formula & symmetry & functional & remark & magnetic moment [μB/formula unit] \\
\hline
MoCo3 & Pm-3m & r2SCAN meta-GGA & another spin order may be lower & 1.19 \\
PtNi2Cu3 & R-3m & r2SCAN meta-GGA & - & 1.34 \\
MnGe2 & Fmmm & DFT (PBEsol) & not the ground state & 0.00 \\
Cd2SnGeN4 & I-42m & r2SCAN meta-GGA & - & 0.00 \\
Hf2Cr4Zn3C3 & C2/c & r2SCAN meta-GGA & - & 0.00 \\
GdHgSn2 & P4/mmm & r2SCAN meta-GGA & - & 0.00 \\
RuV2O5 & C2/c & r2SCAN+U & the magnetic order is undecided & 2.0 \\
Pt2GaSe5F & C2/m & r2SCAN+rVV10 & - & 0.00 \\
RbCu2S2 & I4/m & r2SCAN meta-GGA & - & 0.00 \\
ScIrSn & P-62m & r2SCAN meta-GGA & - & 0.00 \\
Li2FeTe2 & P-4m2 & WC & not the ground state & 3.98 \\
SmCrO4 & I41/amd & r2SCAN meta-GGA & - & 6.0 \\
MnFe3Te4 & P-42m & r2SCAN meta-GGA & - & 0.18 \\
Hf3MnCu3Be2 & P-62m & DFT (PBEsol) & - & 0.00 \\
Ge6AsN7 & P31c & HSE06 hybrid DFT & - & 0.00 \\
Sn5Ge & Ccce & r2SCAN meta-GGA & - & 0.00 \\